DFT results

Compound & Space group & Functional & Result \\
\hline
rhombohedral IrCsS2 & R-3m & r2SCAN meta-GGA & unit cell volume (hexagonal axes, Z = 3) 268.8 Å³ \\
tetragonal ZnBaPF & P4/nmm & SevenNet-0 (machine-learned potential) & cell volume 169.4 Å³; number of formula units Z 2 \\
orthorhombic Al2O3 & Pnma & PET-MAD-S 1.6 (machine-learned potential) & volume of the conventional unit cell (Z = 4) 211.5 Å³ \\
monoclinic SnIrSe4 & C2/m & rVV10 & cell volume 292.3 Å³; number of formula units Z 2; volume per atom 24.36 Å³ \\